DFT results

Ta2VN5 (P63/mmc) was studied in DFT (r2SCAN), where its average volume per atom equals 10.7 Å^3/atom.
Within Boltzmann equation in the hybrid HSE06, Ga5P3Te3 (Cm) (temperature: 300, grain: 20) is found to have a direction-averaged lattice thermal conductivity κ_lat at room temperature from the HSE06 phonon BTE of 9.62 W m-1 K-1, a lattice contribution to the thermal conductivity at room temperature, minimized over direction (Boltzmann equation, HSE06 hybrid functional) of 8.79 W m-1 K-1, a highest-to-lowest directional ratio of lattice thermal conductivity κl at room temperature obtained by solving the BTE with HSE06 of 1.22, an average phonon linewidth as a percentage of frequency at room temperature from a BTE calculation at the HSE06 level of 0.70 %, a relative weight of the Wigner coherence term in κ_lat at room temperature (BTE with the HSE06 hybrid functional) of 0.90 % and a HSE06 mean lattice thermal conductivity κ_lat at room temperature including boundary scattering in 20 nm grains of 2.23 W m-1 K-1.
Within DFT (r2SCAN), Cd4Te3Se (I-42m) is found to have an average volume per atom of 33.6 Å^3/atom.
Rb3PbGe2Cl9 (P-3m1) was studied in r2SCAN+rVV10, where its formation energy equals -1.59 eV per atom.
Sc2TiO5 (Cmc21) was studied in DD-r2SCANH, where its theoretical Eg equals 5.85 eV.
The 193Ir Mössbauer spectrum of NiIr5 (Pmmn) was studied in DFT (r2SCAN), where its average Mössbauer isomer shift (IS) referenced to iridium metal equals 0.25 mm/s.
Within r2SCAN+rVV10, BaTbAgTe3 (Cmcm) (remark: without LO-TO splitting) is found to have a highest phonon wavenumber at q = 0 (without LO–TO splitting) of 144 cm⁻¹.
Within DFT (r2SCAN), VRuPt2 (P4/mmm) (remark: doubtful; without LO-TO splitting) is found to have a highest phonon wavenumber at q = 0 (without LO–TO splitting) of 224 cm⁻¹.